With r2SCAN, we obtain for MgPdPt₃ (P2₁/m) an unscreened Drude plasma frequency ħω_p of 2.92 eV, a minimum Drude plasma frequency over polarization directions of 2.71 eV, a lowest plasmon energy of 22.80 eV, a plasmonic quality factor −ε1/ε2 at 633 nm of 0.26, an absorptance averaged over the solar spectrum in the opaque limit of 35 % and a T_lum (film thickness 10 nm) of 16 %.

Calculations on HfRhPt₄ (C2/m) with r2SCAN yield an unscreened Drude plasma frequency ħω_p of 4.71 eV, a minimum Drude plasma frequency over polarization directions of 4.23 eV, a plasmonic quality factor −ε1/ε2 at 633 nm of 0.43, an absorptance averaged over the solar spectrum in the opaque limit of 33 %, a T_lum (film thickness 10 nm) of 21 % and a hyperbolic bandwidth of 0.00 eV.

Calculations on ZrTiRh (P4/nmm) with r2SCAN yield an unscreened Drude plasma frequency ħω_p of 3.60 eV, a minimum Drude plasma frequency over polarization directions of 2.57 eV, a lowest plasmon energy of 9.84 eV, a plasmonic quality factor −ε1/ε2 at 633 nm of 0.08, an absorptance averaged over the solar spectrum in the opaque limit of 39 % and a T_lum (film thickness 10 nm) of 18 %.

With r2SCAN, we obtain for Y₂Ni₄AuAs₃ (P4̄m2) an unscreened Drude plasma frequency ħω_p of 3.85 eV, a minimum Drude plasma frequency over polarization directions of 2.85 eV, a lowest plasmon energy of 15.90 eV, an absorptance averaged over the solar spectrum in the opaque limit of 45 %, a T_lum (film thickness 10 nm) of 30 % and a hyperbolic bandwidth of 0.00 eV.

With r2SCAN, we obtain for Sc₂HfZn₈ (C2/m) an unscreened Drude plasma frequency ħω_p of 3.77 eV, a minimum Drude plasma frequency over polarization directions of 3.07 eV, a lowest plasmon energy of 13.54 eV, a plasmonic quality factor −ε1/ε2 at 633 nm of 0.02, an absorptance averaged over the solar spectrum in the opaque limit of 40 % and a T_lum (film thickness 10 nm) of 23 %.

Calculations on CaYPtCu (F4̄3m) with r2SCAN yield an unscreened Drude plasma frequency ħω_p of 5.71 eV, a lowest plasmon energy of 10.71 eV, a plasmonic quality factor −ε1/ε2 at 633 nm of 0.44, an absorptance averaged over the solar spectrum in the opaque limit of 38 %, a T_lum (film thickness 10 nm) of 49 % and an average interband ε₂ between 800 and 2500 nm of 18.

Calculations on TaNb12Rh3 (Pmmm) with r2SCAN yield an unscreened Drude plasma frequency ħω_p of 3.20 eV, a minimum Drude plasma frequency over polarization directions of 2.56 eV, a lowest plasmon energy of 10.45 eV, a plasmonic quality factor −ε1/ε2 at 633 nm of 0.19, an absorptance averaged over the solar spectrum in the opaque limit of 32 % and a T_lum (film thickness 10 nm) of 12 %.

Calculations on SrIrAl₂ (R3̄m) with r2SCAN yield an unscreened Drude plasma frequency ħω_p of 4.64 eV, a minimum Drude plasma frequency over polarization directions of 1.08 eV, a lowest plasmon energy of 3.81 eV, an onset of interband transitions of 0.59 eV, an optical transparency window width ΔE above the plasmon of 0.00 eV and a plasmonic quality factor −ε1/ε2 at 633 nm of 0.47.

Calculations on Cu₂HfSn (P6₃/mmc) with r2SCAN yield an unscreened Drude plasma frequency ħω_p of 2.98 eV, a lowest plasmon energy of 14.01 eV, an absorptance averaged over the solar spectrum in the opaque limit of 48 %, a T_lum (film thickness 10 nm) of 16 %, a hyperbolic bandwidth of 0.00 eV and an average interband ε₂ between 800 and 2500 nm of 21.

With r2SCAN, we obtain for YMgRh₄In₂ (P4/mmm) an unscreened Drude plasma frequency ħω_p of 3.69 eV, a lowest plasmon energy of 13.11 eV, a plasmonic quality factor −ε1/ε2 at 633 nm of 0.15, an absorptance averaged over the solar spectrum in the opaque limit of 45 %, a T_lum (film thickness 10 nm) of 27 % and a hyperbolic bandwidth of 0.00 eV.

With r2SCAN, we obtain for CaPtAl11 (C2/m) an unscreened Drude plasma frequency ħω_p of 6.17 eV, a minimum Drude plasma frequency over polarization directions of 5.07 eV, a lowest plasmon energy of 15.63 eV, a plasmonic quality factor −ε1/ε2 at 633 nm of 0.85, an absorptance averaged over the solar spectrum in the opaque limit of 21 % and a T_lum (film thickness 10 nm) of 12 %.

Calculations on ordered Sr₀.₂Ca₀.₈Mg (P4/mmm) with r2SCAN yield an unscreened Drude plasma frequency ħω_p of 5.26 eV, a minimum Drude plasma frequency over polarization directions of 5.06 eV, a lowest plasmon energy of 9.60 eV, a plasmonic quality factor −ε1/ε2 at 633 nm of 0.58, an absorptance averaged over the solar spectrum in the opaque limit of 31 % and a T_lum (film thickness 10 nm) of 40 %.

Calculations on MnFeGa (I4mm) with r2SCAN yield an unscreened Drude plasma frequency ħω_p of 5.92 eV, a minimum Drude plasma frequency over polarization directions of 5.86 eV, a lowest plasmon energy of 16.93 eV, an absorptance averaged over the solar spectrum in the opaque limit of 42 %, a T_lum (film thickness 10 nm) of 28 % and a hyperbolic bandwidth of 0.00 eV.

Calculations on Zr2Rh3Ge (P63/mmc) with r2SCAN yield an unscreened Drude plasma frequency ħω_p of 3.46 eV, a minimum Drude plasma frequency over polarization directions of 2.75 eV, a lowest plasmon energy of 17.58 eV, a plasmonic quality factor −ε1/ε2 at 633 nm of 0.20, an absorptance averaged over the solar spectrum in the opaque limit of 38 % and a T_lum (film thickness 10 nm) of 17 %.

Calculations on Sr2NiSbN (P4/mmm) with r2SCAN yield an unscreened Drude plasma frequency ħω_p of 4.30 eV, a minimum Drude plasma frequency over polarization directions of 0.90 eV, a lowest plasmon energy of 9.71 eV, an onset of interband transitions of 0.82 eV and an absorptance averaged over the solar spectrum in the opaque limit of 55 %.

With r2SCAN, we obtain for Y₈GeSe₃S₄ (R3̄m) an unscreened Drude plasma frequency ħω_p of 3.79 eV, a minimum Drude plasma frequency over polarization directions of 3.48 eV, a lowest plasmon energy of 17.27 eV, a plasmonic quality factor −ε1/ε2 at 633 nm of 0.37, an absorptance averaged over the solar spectrum in the opaque limit of 45 % and a T_lum (film thickness 10 nm) of 64 %.

With r2SCAN, we obtain for Mg₆IrZn₅ (P2/m) an unscreened Drude plasma frequency ħω_p of 5.44 eV, a minimum Drude plasma frequency over polarization directions of 4.21 eV, a lowest plasmon energy of 12.55 eV, a plasmonic quality factor −ε1/ε2 at 633 nm of 1.0, an absorptance averaged over the solar spectrum in the opaque limit of 22 % and a T_lum (film thickness 10 nm) of 18 %.

Calculations on Sc₅Pd₄Cu (P4/mmm) with r2SCAN yield an unscreened Drude plasma frequency ħω_p of 5.71 eV, a minimum Drude plasma frequency over polarization directions of 4.64 eV, a lowest plasmon energy of 10.95 eV, a plasmonic quality factor −ε1/ε2 at 633 nm of 0.86, an absorptance averaged over the solar spectrum in the opaque limit of 37 % and a T_lum (film thickness 10 nm) of 58 %.

Calculations on scandium diiodide (ScI₂) (P6₃mc) with r2SCAN+rVV10 yield an unscreened Drude plasma frequency ħω_p of 2.81 eV, a minimum Drude plasma frequency over polarization directions of 0.49 eV, a lowest plasmon energy of 1.65 eV, an optical transparency window width ΔE above the plasmon of 1.53 eV, an absorptance averaged over the solar spectrum in the opaque limit of 69 % and a T_lum (film thickness 10 nm) of 94 %.

With r2SCAN, we obtain for Ti₉ZnIn₂ (P4/mmm) an unscreened Drude plasma frequency ħω_p of 2.65 eV, a minimum Drude plasma frequency over polarization directions of 2.44 eV, a lowest plasmon energy of 14.88 eV, a plasmonic quality factor −ε1/ε2 at 633 nm of 0.18, an absorptance averaged over the solar spectrum in the opaque limit of 44 % and a T_lum (film thickness 10 nm) of 24 %.

With r2SCAN, we obtain for SrScZn₂ (P4/mmm) an unscreened Drude plasma frequency ħω_p of 4.04 eV, a minimum Drude plasma frequency over polarization directions of 1.67 eV, a lowest plasmon energy of 11.61 eV, a plasmonic quality factor −ε1/ε2 at 633 nm of 0.17, an absorptance averaged over the solar spectrum in the opaque limit of 42 % and a T_lum (film thickness 10 nm) of 32 %.

With r2SCAN, we obtain for Mg₃NiAg₂In₃ (P6̄2m) an unscreened Drude plasma frequency ħω_p of 5.58 eV, a minimum Drude plasma frequency over polarization directions of 5.43 eV, a lowest plasmon energy of 10.96 eV, a plasmonic quality factor −ε1/ε2 at 633 nm of 0.22, an absorptance averaged over the solar spectrum in the opaque limit of 28 % and a T_lum (film thickness 10 nm) of 13 %.

With r2SCAN, we obtain for Fe₄Pd₅Cu (P4/mmm) an unscreened Drude plasma frequency ħω_p of 6.36 eV, a minimum Drude plasma frequency over polarization directions of 5.99 eV, a plasmonic quality factor −ε1/ε2 at 633 nm of 0.28, an absorptance averaged over the solar spectrum in the opaque limit of 34 %, a T_lum (film thickness 10 nm) of 21 % and a hyperbolic bandwidth of 0.00 eV.

With r2SCAN, we obtain for Y₆SnP₂Se₃ (C2/m) an unscreened Drude plasma frequency ħω_p of 3.70 eV, a minimum Drude plasma frequency over polarization directions of 3.21 eV, a lowest plasmon energy of 16.22 eV, an absorptance averaged over the solar spectrum in the opaque limit of 62 %, a T_lum (film thickness 10 nm) of 53 % and a hyperbolic bandwidth of 0.00 eV.

With r2SCAN, we obtain for Sc₂RhPt (Fm3̄m) an unscreened Drude plasma frequency ħω_p of 6.54 eV, a lowest plasmon energy of 12.08 eV, a plasmonic quality factor −ε1/ε2 at 633 nm of 0.97, an absorptance averaged over the solar spectrum in the opaque limit of 37 %, a T_lum (film thickness 10 nm) of 57 % and an average interband ε₂ between 800 and 2500 nm of 17.

With r2SCAN, we obtain for Ba₂Ni₃Ge₂ (Pmma) an unscreened Drude plasma frequency ħω_p of 2.42 eV, a minimum Drude plasma frequency over polarization directions of 1.29 eV, a lowest plasmon energy of 11.00 eV, a plasmonic quality factor −ε1/ε2 at 633 nm of 0.12, an absorptance averaged over the solar spectrum in the opaque limit of 47 % and a T_lum (film thickness 10 nm) of 34 %.

Calculations on Sr3Au4Zn4 (Immm) with r2SCAN yield an unscreened Drude plasma frequency ħω_p of 4.62 eV, a minimum Drude plasma frequency over polarization directions of 4.34 eV, a lowest plasmon energy of 4.25 eV, an optical transparency window width ΔE above the plasmon of 0.00 eV, a plasmonic quality factor −ε1/ε2 at 633 nm of 0.89 and an absorptance averaged over the solar spectrum in the opaque limit of 30 %.

With r2SCAN, we obtain for Lu₈Te (P6̄2m) an unscreened Drude plasma frequency ħω_p of 2.71 eV, a minimum Drude plasma frequency over polarization directions of 1.72 eV, a lowest plasmon energy of 14.11 eV, an absorptance averaged over the solar spectrum in the opaque limit of 49 %, a T_lum (film thickness 10 nm) of 24 % and a hyperbolic bandwidth of 0.00 eV.

With r2SCAN, we obtain for Zr₃TiC₂Se₂ (P3m1) an unscreened Drude plasma frequency ħω_p of 2.70 eV, a minimum Drude plasma frequency over polarization directions of 2.03 eV, a lowest plasmon energy of 20.23 eV, a plasmonic quality factor −ε1/ε2 at 633 nm of 0.02, an absorptance averaged over the solar spectrum in the opaque limit of 49 % and a T_lum (film thickness 10 nm) of 43 %.

With r2SCAN, we obtain for ScPd₁₂Bi₃ (P4/mmm) an unscreened Drude plasma frequency ħω_p of 2.98 eV, a minimum Drude plasma frequency over polarization directions of 1.81 eV, a plasmonic quality factor −ε1/ε2 at 633 nm of 0.03, an absorptance averaged over the solar spectrum in the opaque limit of 39 %, a T_lum (film thickness 10 nm) of 15 % and a hyperbolic bandwidth of 0.00 eV.

With r2SCAN, we obtain for Co3Rh2 (C2/m) an unscreened Drude plasma frequency ħω_p of 5.72 eV, a minimum Drude plasma frequency over polarization directions of 5.44 eV, a lowest plasmon energy of 23.36 eV, a plasmonic quality factor −ε1/ε2 at 633 nm of 0.29, an absorptance averaged over the solar spectrum in the opaque limit of 30 % and a T_lum (film thickness 10 nm) of 14 %.

Calculations on AgInGa₁₁ (C2/m) with r2SCAN yield an unscreened Drude plasma frequency ħω_p of 6.67 eV, a minimum Drude plasma frequency over polarization directions of 6.18 eV, a lowest plasmon energy of 13.16 eV, a plasmonic quality factor −ε1/ε2 at 633 nm of 1.6, an absorptance averaged over the solar spectrum in the opaque limit of 14 % and a T_lum (film thickness 10 nm) of 10 %.